{"compound": "SrZrTiIr2", "space_group": "I-4m2", "method": "DFT (r2SCAN)", "CIE 1976 lightness": 73, "a* coordinate in CIELAB color space": -2, "CIELAB b* (+ yellow, − blue)": 1, "CIELAB chroma C*": 2}
{"compound": "tetragonal Sr2AgAl7", "space_group": "P4mm", "method": "DFT (r2SCAN)", "CIE 1976 lightness": 82, "a* coordinate in CIELAB color space": 2, "CIELAB b* (+ yellow, − blue)": -1, "CIELAB chroma C*": 2}